DFT results

When Rh3Pt4 (Immm) (at 4 GPa) is calculated with r2SCAN, the D(E) averaged from about 0.2 eV below to about 0.2 eV above EF is 1.689 states/eV per atom.
When a neutral O-site vacancy (VO) (next to 2 Ta and 1 Ti) in MgTiTa2O8 (C2) (48-atom cell, from the pure elements) is calculated with LDA (remark: doubtful: it includes the strain energy of another functional's geometry), the ΔEf is 5.96 eV.
We ran r2SCAN+rVV10 on R-3c Zr3O(0001) on P63/mmc WS2(0001) (remark: this method failed a lab check: work of separation) and found that its work of separation is 2.39 J m⁻².
When electrons in BaHfSi3O9 (P-6c2) is calculated with HSE06+SOC, the thermopower at room temperature for a doping level of 1e+18 cm⁻³ is -432 uV/K, the thermopower at room temperature for a doping level of 1e+19 cm⁻³ is -238 uV/K, the thermopower at room temperature for a doping level of 1e+20 cm⁻³ is -81 uV/K and the thermopower at room temperature for a doping level of 1e+21 cm⁻³ is -63 uV/K.